| compound | space group | system | functional | result |
|---|---|---|---|---|
| AgGaTe2 | I-42d | - | PBEsol+D3(BJ) | lowest optical phonon at the zone centre (negative if imaginary) 25.29 cm⁻¹ |
| RhCu2In | P4/mmm | +1.2% uniaxial strain along [001] | PBEsol | lowest optical phonon at the zone centre (negative if imaginary) 121.8 cm⁻¹ |
| BiLu2O8P | C2, no. 5 | - | PBEsol | lowest optical phonon at the zone centre (negative if imaginary) 88.19 cm⁻¹; mean electronic relative permittivity 4.918; long-wavelength refractive index (mean over directions) 2.218 |
| Al2F8Ta | C2/m, no. 12 | - | rVV10 | lowest optical phonon at the zone centre (negative if imaginary) -118.1 cm⁻¹ |
| Lu2NaNbO6 | R3, no. 146 | - | r2SCAN | lowest optical phonon at the zone centre (negative if imaginary) 106.5 cm⁻¹; mean electronic relative permittivity 3.954; long-wavelength refractive index (mean over directions) 1.988; birefringence (extraordinary less ordinary index) -0.054 |
| S3Te2Zn5 | C2, no. 5 | under uniaxial strain of +3% in the [010] direction, other dimensions fixed | HSE06 | lowest optical phonon at the zone centre (negative if imaginary) 75.33 cm⁻¹ |
| Ge2Pt2STe | P21, no. 4 | - | r2SCAN | lowest optical phonon at the zone centre (negative if imaginary) 91.54 cm⁻¹ |
| As4CdSn2Zn | I-4, no. 82 | at 1.5 GPa | r2SCAN | lowest optical phonon at the zone centre (negative if imaginary) 51.29 cm⁻¹ |